DFT results

With DFT (PBEsol), we obtain for vanadium hemicarbide (P-3m1, trigonal) an enthalpy of formation of -0.5 eV per atom. When V2C (phase not stated) is measured, the formation enthalpy is -147.28 kJ/mol (298 K). Calculations on Li6MnFe2O6 (C2/m) with r2SCAN+U yield an enthalpy of formation of -1.9 eV per atom. With r2SCAN+U, we obtain for TaMo2O6 (tantalum molybdenum oxide) (P4_2nm, tetragonal) an enthalpy of formation of -2.5 eV per atom. Calculations on the Sr-Zr-Cu-Zn compound SrZrCu2Zn2 (P-3m1, trigonal) with r2SCAN+SOC yield an enthalpy of formation of -0.2 eV per atom. Calculations on Al6Ta18C12O (P-62m, hexagonal) (spin polarisation off) with r2SCAN meta-GGA yield an enthalpy of formation of -0.7 eV per atom. With HSE06 hybrid DFT, we obtain for the Sr-Ni-Zn-Al compound SrNi3ZnAl (P2/m, monoclinic) an enthalpy of formation of -0.2 eV per atom. With r2SCAN+rVV10, we obtain for Au3AsS3 (P-3m1, trigonal) an enthalpy of formation of -0.1 eV per atom. With rev-vdW-DF2, we obtain for Ti5Pt (Cmmm) (remark: doubtful: it includes the strain energy of another functional's geometry) an enthalpy of formation of -0.4 eV per atom. With r2SCAN meta-GGA, we obtain for the Tb-Nb-Fe compound TbNb2Fe9 (R-3m, rhombohedral) an enthalpy of formation of 0.0 eV per atom. With r2SCAN meta-GGA, we obtain for Mg7IrPt2 (P3m1) an enthalpy of formation of -0.5 eV per atom. With rev-vdW-DF2, we obtain for tetragonal Nb5Ge3 an enthalpy of formation of -0.5 eV per atom. With BEEF-vdW, we obtain for SnMoO4 (tin molybdenum oxide) (I4_1md, tetragonal) (remark: doubtful: it includes the strain energy of another functional's geometry) an enthalpy of formation of -1.7 eV per atom. Calculations on Y8NTe3S3 (R-3m, rhombohedral) with r2SCAN+rVV10 yield an enthalpy of formation of -1.7 eV per atom. With r2SCAN meta-GGA, we obtain for the Ta-Mn-In compound Ta8Mn7In5 (Pmmm, orthorhombic) an enthalpy of formation of -0.1 eV per atom. With r2SCAN meta-GGA, we obtain for the Pt-Zn-Ga compound Pt6ZnGa8 (R-3, rhombohedral) an enthalpy of formation of -0.6 eV per atom. With r2SCAN meta-GGA, we obtain for Cd2In3Sn3O12 (R3) (no spin) an enthalpy of formation of -1.7 eV per atom. With r2SCAN+rVV10, we obtain for CsSrPuBr6 (cesium strontium plutonium bromide) (P-31c, trigonal) an enthalpy of formation of -2.1 eV per atom. Calculations on BiCoIrO6 (P42nm) with r2SCAN+U yield an enthalpy of formation of -1.1 eV per atom. With r2SCAN meta-GGA, we obtain for V3Mg2Cu2KO12 (C2/c, monoclinic) an enthalpy of formation of -2.3 eV per atom. Calculations on calcium indium oxide (P2_1/m, monoclinic) with HSE06 hybrid DFT (remark: doubtful: it includes the strain energy of another functional's geometry) yield an enthalpy of formation of -2.0 eV per atom. With RPA@r2SCAN, we obtain for CoPdSi (cobalt palladium silicide) (P4/nmm, tetragonal) an enthalpy of formation of -0.4 eV per atom. With DFT (PBEsol), we obtain for ScAuAg (I4mm) an enthalpy of formation of -0.6 eV per atom. With r2SCAN meta-GGA, we obtain for scandium digermanide (Cmcm, orthorhombic) an enthalpy of formation of -0.6 eV per atom. With r2SCAN+rVV10, we obtain for C16H11N4O3Re (P-1) an enthalpy of formation of -0.2 eV per atom. Calculations on RbKV2Cl8 (rubidium potassium vanadium chloride) (R-3, rhombohedral) with r2SCAN+U+rVV10 yield an enthalpy of formation of -1.7 eV per atom. With r2SCAN+U, we obtain for CaTi4O8 (calcium titanium oxide) (P-1, triclinic) an enthalpy of formation of -3.2 eV per atom. Calculations on CaLaVMoO6 (P21) with r2SCAN meta-GGA yield an enthalpy of formation of -2.9 eV per atom. With r2SCAN+rVV10, we obtain for K3SmDy2S6 (potassium samarium dysprosium sulfide) (C2/m, monoclinic) an enthalpy of formation of -2.2 eV per atom. With r2SCAN meta-GGA, we obtain for the Pt-Ni-Al compound Pt2NiAl (P4/mmm, tetragonal) an enthalpy of formation of -0.7 eV per atom. Calculations on Rb2KTiOF5 (I4mm) with r2SCAN meta-GGA yield an enthalpy of formation of -3.3 eV per atom. Calculations on FeTiP2O8 (P2_1/m, monoclinic) with r2SCAN+U yield an enthalpy of formation of -2.6 eV per atom. Calculations on Ag7Te2S2 (C2/m, monoclinic) with r2SCAN meta-GGA yield an enthalpy of formation of 0.0 eV per atom.